[HSE06] triclinic Na2Co(CO3)2 (space group P-1): theoretical direct band gap = 4.82 eV
[r2SCAN+rVV10 with HSE06 band edges] α-titanium nitride iodide, N(i) defect, μi fixed by the host's decomposition phases (remark: further charges may be stable): defect formation energy E^f for a mid-gap Fermi level = 2.46 eV
[DD-RSH-CAM with spin-orbit coupling] orthorhombic CsAg2VSe4 (space group Ama2): theoretical energy gap = 2.23 eV
[r2SCAN] monoclinic Er3Si3O10F (space group P2_1/c): energy separation between the two highest valence bands = 0.00 eV
[PET-MAD-S 1.6+D3(BJ) (machine-learned potential)] trigonal Cd3Zn3SeTe5 (space group P3m1), uniaxial strain ε = +1% along [0001] (remark: without LO-TO splitting): highest optical phonon frequency at Γ = 219 cm⁻¹
[r2SCAN+rVV10] KBr (100) on ErAuSn (100): work of interfacial separation = 0.641 J/m^2, minimum atom–atom distance between film and substrate = 3.21 Å, interface dipole potential = -2.12 eV
[r2SCAN] tetragonal CaAl3Si (space group I4mm) (remark: metallic, and in good metals electrons carry most of the heat): ratio of bulk modulus to shear modulus = 3.26, longitudinal sound velocity = 6.03 km s⁻¹, transverse acoustic velocity = 2.82 km s⁻¹, mean sound speed = 3.17 km s⁻¹, θD = 348 K, minimum lattice thermal conductivity κ_min = 0.88 W/m·K
[PBEsol] monoclinic In7NP6 (space group Cm), Ge(In) defect (site 3 of 7), on 1 of 21 sublattice sites: theoretical E_gap (HOMO-LUMO) = 0.000 eV
[mBEEF] trigonal Ta4Se3S5 (space group P3m1): N(E) within ~0.4 eV of EF = 0.458 states/eV per atom
[r2SCAN+rVV10 with HSE06 band edges] Mo (111)/CaCd2As2 (0001) (remark: this method failed a lab check: a barrier's change between two metals on one substrate): barrier height ΦBn = 0.59 eV, barrier height ΦBp = 0.32 eV
[r2SCAN] orthorhombic Hf3PdPt2In2Al (space group Amm2): elastic modulus c44 = 74.6 GPa, elastic modulus c55 = 91.4 GPa, elastic modulus c66 = 91.3 GPa
[r2SCAN] tetragonal CaTi2Pt2 (space group I4/mmm): DOS at EF with SOC = 0.53 per eV per atom, SOC-corrected cohesive energy = 5.23 eV atom⁻¹
[r2SCAN] monoclinic Sr2Mg3S5 (space group C2/m): V/N = 21.8 Å³ per atom
[r2SCAN + spin-orbit coupling] orthorhombic Bi2TeO6 (space group Cmce), electrons as charge carriers: maximum power factor per unit relaxation time (PF/τ) for Seebeck magnitudes ≥ 100 μV/K at 600 K = 7.1 ×10¹⁰ W/(m K² s), maximum power factor per unit relaxation time (PF/τ) for Seebeck magnitudes ≥ 100 μV/K at 900 K = 14 ×10¹⁰ W/(m K² s)
[r2SCAN] orthorhombic Cu2Ag2Au7 (space group Imm2): minimum Cu–Au interatomic distance = 2.58 Å, minimum Ag–Au interatomic distance = 2.75 Å
[HSE12s] monoclinic Ni2GaS3 (space group Cc): N(E) within ~0.4 eV of EF = 0.256 states/eV per atom